First-principles data

Calculations on Sm on Ge's site in β-GeS2 (space group P21/c) (site 4e at 0.17 0.69 0.78, in the growth that favours it most) with r2SCAN+rVV10 with HSE06 band edges yield an E_f(q = +1, EF = E_VBM) of 1.69 eV, an E_f(q = 0, EF = E_VBM) of 2.64 eV and an E_f(q = -1, EF = E_VBM) of 3.86 eV. With r2SCAN with HSE06 band edges, we obtain for a Si_Al center in yttrium orthoaluminate perovskite (Δμ at the growth limit of lowest defect ΔHf) an E_f(q = +1, EF = E_VBM) of -3.03 eV, an E_f(q = -1, EF = E_VBM) of 10.57 eV, an E_f(q = -2, EF = E_VBM) of 17.12 eV and an E_f(q = -3, EF = E_VBM) of 23.27 eV. Calculations on C on P's site in BeSiP2 (space group I-42d) (in the growth that favours it most) with r2SCAN with HSE06 band edges yield an E_f(q = 0, EF = E_VBM) of 2.45 eV and an E_f(q = -1, EF = E_VBM) of 2.54 eV. Calculations on a N_O center in PdBaTeO6 (space group #149) (in equilibrium with the host's decomposition products) with r2SCAN with HSE06 band edges yield an E_f(q = 0, EF = E_VBM) of 4.18 eV and an E_f(q = -1, EF = E_VBM) of 6.74 eV. With r2SCAN+rVV10 with HSE06 band edges, we obtain for N on Se's site in Mg3HgSe4 (space group P-43m) (in the growth that favours it most) (remark: further charges may be stable) an E_f(q = +3, EF = E_VBM) of 2.87 eV, an E_f(q = +1, EF = E_VBM) of 3.42 eV, an E_f(q = 0, EF = E_VBM) of 3.91 eV and an E_f(q = -1, EF = E_VBM) of 4.44 eV. With r2SCAN with HSE06 band edges, we obtain for an In_i center in InSbO4 (indium antimonate) (space group #14) (Δμ at the growth limit of lowest defect ΔHf) (remark: further charges may be stable) an E_f(q = +3, EF = E_VBM) of -3.94 eV, an E_f(q = +2, EF = E_VBM) of -1.41 eV and an E_f(q = 0, EF = E_VBM) of 3.95 eV. With r2SCAN with HSE06 band edges, we obtain for Mg on Cu's site in CuAl3As2Se2 (space group P-4m2) (in the growth that favours it most) an E_f(q = +1, EF = E_VBM) of -0.34 eV, an E_f(q = 0, EF = E_VBM) of 1.64 eV and an E_f(q = -1, EF = E_VBM) of 4.13 eV. With r2SCAN with HSE06 band edges, we obtain for a S_i center in 3R β-copper thiocyanate (in equilibrium with the host's decomposition products) an E_f(q = 0, EF = E_VBM) of 1.82 eV, an E_f(q = -1, EF = E_VBM) of 3.06 eV and an E_f(q = -2, EF = E_VBM) of 5.18 eV.